DFT results

Cs2InScS4 (P-3m1); r2SCAN meta-GGA; minimum optical phonon frequency ω_min at the Γ point (imaginary modes negative) 44.42 1/cm; average ε_∞ 5.288; n_avg (long-wavelength limit, mean over directions) 2.300; birefringence Δn (n_e − n_o) -0.174
C1 O1 Ta2 (#123); MACE-MPA-0 (machine-learned potential); minimum optical phonon frequency ω_min at the Γ point (imaginary modes negative) 96.10 1/cm